r2SCAN+rVV10 predicts that K2Ga4O7 (P-31m) has a total spin moment per formula unit of 0.00 μB.
r2SCAN predicts that Ba3Si4B4O17 (P-1) has a magnetic moment of 0.00 μB per formula unit.